Q: What does r²SCAN+rVV10 give for NaTc2Br8 (P-1)?
A: The ΔEf is -0.74 eV/atom.

Q: What does r²SCAN+rVV10 give for P63mc BeO(10-10) on I4/m Ga2Te5(121)?
A: The work of separation per unit area is 0.534 J m-2, the shortest interatomic distance across the interface is 2.03 Å and the dipole potential step across the interface is -0.141 eV.

Q: What does r²SCAN+rVV10 give for Fm-3m Pt (111) on top of R-3c InBO3 (10-14) (remark: this method failed a lab check: work of separation)?
A: The work of separation per unit area is 1.23 J m-2.

Q: What does r²SCAN give for Sr6SeSTe4 (C2/m)?
A: The volume is 34.7 Å^3/atom.